NiOCl in Pmmn / r2SCAN+U+rVV10 / local magnetic moment on Ni: 1.20 μB / local magnetic moment on O: -0.16 μB / local magnetic moment on Cl: -0.07 μB
Rb3Sc2US6 in C2/m / r2SCAN+rVV10 / local magnetic moment on Sc: 0.07 μB / local magnetic moment on U: 2.47 μB
Rh2VGe in I4/mmm / DFT (r2SCAN) / local magnetic moment on Rh: 0.04 μB
KAg₂CeI₆ in R3̄, rhombohedral / r2SCAN+U / local magnetic moment on Ce: 1.03 μB
AgRuTaO₆ in P312, trigonal / DFT (r2SCAN) / local magnetic moment on Ag: -0.21 μB / local magnetic moment on Ru: 1.30 μB / local magnetic moment on O: 0.07 μB
C₃₀H₂₄CoN₄O₁₄ in P1̄, triclinic / r2SCAN+rVV10 / local magnetic moment on Co: 2.54 μB
EuGa₂Al₂ in I4/mmm, tetragonal / DFT (r2SCAN) / local magnetic moment on Eu: 6.84 μB
RbPuSiS4 in P-1 / r2SCAN+rVV10 / local magnetic moment on Pu: 4.76 μB
K₂NaCdF₆ in P2₁/c, monoclinic / DFT (r2SCAN) / local magnetic moment on Cd: 0.21 μB
CsCu₂PtCl₈ in R3̄, rhombohedral / r2SCAN+rVV10 / local magnetic moment on Cu: 0.35 μB / local magnetic moment on Pt: -0.06 μB
ScFe₆In₆ in Immm, orthorhombic / DFT (r2SCAN) / local magnetic moment on Sc: -0.26 μB
AgMgCrF₆ in P3̄1c, trigonal / r2SCAN+U / local magnetic moment on Cr: 2.42 μB